Simulation summary

Within r²SCAN+U, CaTiF5 (C2/c) (at 300 K) is found to have an ω at 50% κph accumulation (100 nm grains) of 106 cm-1 and an ω at 90% κph accumulation (100 nm grains) of 407 cm-1. Within r²SCAN+rVV10, Al₃PS₆ (P31m) is found to have an E_form of -0.95 eV per atom. AgMg2AlTe4 (I-42m) was studied in HSE, where its calculated E_gap equals 2.64 eV. Within r²SCAN, Cu₅Sb₂ (Ibam) is found to have an imaginary part of the interband dielectric function at 3 eV of 15 and an imaginary part of the interband dielectric function at 5 eV of 7.1. BaMgSn₃ (I-4m2) was studied in r²SCAN, where its barium 5d density of states at the Fermi energy per eV per barium atom equals 0.32, its tin 5s density of states at the Fermi energy per eV per tin atom equals 0.062 and its tin 5p density of states at the Fermi energy per eV per tin atom equals 0.20. A neutral O monovacancy (VO) in TiSn₃O₈ (Immm) (site 4g at 0 0.3 0, O-rich) was studied in r²SCAN, where its ΔEf equals 4.34 eV. A neutral Pt vacancy in PtAu7 (Fm-3m) (32-atom cell) was studied in GGA-PBEsol, where its electronic density of states near the Fermi level (within about 0.4 eV) equals 0.305 states/eV per atom. Within r²SCAN, Zr₄PdCu₃ (Cm) is found to have a reflectivity (450 nm) of 44 %, a reflectivity (550 nm) of 55 %, a reflectivity (633 nm) of 61 % and a reflectivity (650 nm) of 62 %.